{"formula": "thortveitite-type In2Ge2O7", "sg": "C2/m, monoclinic", "xc": "r²SCAN, without spin-orbit coupling, over all directions", "conduction-band effective mass [mₑ]": 0.27}
{"formula": "Zn3Ir4Nb", "sg": "P4/mmm, tetragonal", "xc": "DFT (r2SCAN)", "unscreened Drude plasma energy [eV]": 4.64, "smallest eigenvalue of the unscreened plasma frequency tensor [eV]": 4.42, "energy of the lowest plasmon mode [eV]": 16.84, "solar absorptance αs (opaque) [%]": 47, "visible transmittance T_vis at a film thickness of 10 nm [%]": 18, "spectral extent of optical hyperbolicity [eV]": 0.00}
{"formula": "Zn4Cd12TeSe15", "sg": "R3m, rhombohedral", "xc": "r²SCAN+rVV10", "B0 [GPa]": 56}
{"formula": "Ti3Zn2O8(31-1) slab", "sg": "C2/m, monoclinic", "case": "O termination above O and Ti, from the bulk band edges", "xc": "hybrid DFT (HSE06)", "surface ionization potential [eV]": 8.13}